Calculated properties

crystal  space group  system  method  calculated VBM–CBM gap [eV]
LiAg2NpSe4  P2/m  -  HSE06  0.00
C6H12AgN2O8  P-1  at 2 GPa  mTASK  0.00